[r²SCAN+rVV10 with HSE06 band edges] Cu1 Sb1 Sr1 in P6_3/mmc, no. 194, C_Sb, in the growth that favours it most: E_form at the VBM (q = 0) = 3.07 eV, E_form at the VBM (q = -1) = 3.08 eV
[r²SCAN with HSE06 band edges] O6 Sb2 W1 in P-1, no. 2, O_i, in the growth that favours it most (remark: further charges may be stable): E_form at the VBM (q = +2) = 0.99 eV, E_form at the VBM (q = +1) = 1.65 eV, E_form at the VBM (q = 0) = 2.28 eV, E_form at the VBM (q = -1) = 4.49 eV, E_form at the VBM (q = -2) = 6.25 eV
[r²SCAN with HSE06 band edges] Ba1 O3 Sr2 in Immm, no. 71, O_i, in the growth that favours it most (remark: further charges may be stable): E_form at the VBM (q = 0) = 1.09 eV, E_form at the VBM (q = -1) = 3.48 eV, E_form at the VBM (q = -2) = 5.74 eV
[r²SCAN+rVV10 with HSE06 band edges] 1T-HfS2 in P-3m1, Nb on Hf's site, in the growth that favours it most: E_form at the VBM (q = +1) = -0.19 eV, E_form at the VBM (q = 0) = 0.78 eV, E_form at the VBM (q = -1) = 2.23 eV